DFT results

## trigonal NiTe2Zr in P-3m1
r2SCAN meta-GGA results
density: 7.76 g/cm³
cohesive energy: 4.35 eV/atom
states at Fermi level: 0.31 per eV per atom

## Cs12Ag6BiTa5Te24 in F222
r2SCAN+rVV10 results
density: 5.52 g/cm³
cohesive energy: 3.51 eV/atom

## rhombohedral Mg4O5Sn in R-3m
r2SCAN+rVV10 results
density: 4.56 g/cm³
energy above competing phases: 299 meV/atom
cohesive energy: 4.91 eV/atom
states at Fermi level: 0.00 per eV per atom

## Rb2Te2 in P-62m
r2SCAN+D3 results
density: 3.78 g/cm³
energy above competing phases: 25 meV/atom

## orthorhombic AsCuGeSe in Pca2_1
r2SCAN meta-GGA results
density: 5.54 g/cm³
energy above competing phases: 7 meV/atom
cohesive energy: 3.48 eV/atom

## tetragonal ordered Cs0.5Li0.5Cl in P4/nmm
r2SCAN meta-GGA results
density: 3.07 g/cm³
energy above competing phases: 7 meV/atom
cohesive energy: 3.38 eV/atom

## amorphous In18As20Se62
r2SCAN+rVV10 results
remark: a learned potential made the glass
density: 4.903 g/cm³
Young's modulus: 22.008 GPa
mean coordination: 3.077
mean bond length: 2.592 Å
formation energy: -0.267 eV/atom

## DyMg in Pm-3m
r2SCAN meta-GGA results
density: 5.70 g/cm³
energy above competing phases: -14 meV/atom
states at Fermi level: 1.27 per eV per atom

## Pb5SnS6 in C2/m
HSE06 hybrid DFT results
density: 7.106 g/cm³
mean distance to the nearest neighbour: 2.946 Å
lattice constant a: 7.278 Å
lattice constant b: 12.61 Å
lattice constant c: 7.278 Å
β of the conventional cell: 109.5 °

## Pb2TeCl2 in R-3m
r2SCAN+rVV10 results
density: 6.402 g/cm³
mean distance to the nearest neighbour: 2.985 Å
lattice constant a: 4.483 Å
lattice constant c: 27.40 Å
mean distance from the Cl site to its 3 nearest neighbours: 2.921 Å

## orthorhombic BaCaSi in Pnma
r2SCAN meta-GGA results
density: 3.45 g/cm³
energy above competing phases: -39 meV/atom
cohesive energy: 3.47 eV/atom

## amorphous 74.2SiO2·12.4Al2O3·13.5CaO
r2SCAN+rVV10 results
remark: a learned potential made the glass; the cells have voids
density: 2.46 g/cm³

## amorphous Ta45Te55 oxide
r2SCAN+rVV10 results
remark: a learned potential made the glass
density: 6.25 g/cm³

## tetragonal O2Se in P4_12_12
r2SCAN meta-GGA results
density: 4.18 g/cm³
expt.: O2Se (selenolite, tetragonal, P42/mbc): density 4.161 g/cm³ (299 K, X-ray diffraction)

## orthorhombic CGa7 in Fmm2
r2SCAN meta-GGA results
density: 5.68 g/cm³
energy above competing phases: 43 meV/atom
cohesive energy: 3.39 eV/atom
states at Fermi level: 0.17 per eV per atom

## tetragonal Li14SnZn in P4/mmm
r2SCAN meta-GGA results
density: 1.56 g/cm³
energy above competing phases: 32 meV/atom
cohesive energy: 1.79 eV/atom
states at Fermi level: 0.40 per eV per atom